First-principles data

orthorhombic WTiO₅ (#38) was studied in PBEsol, where its lowest optical phonon frequency at Γ (imaginary shown as negative) equals -334.9 cm^-1.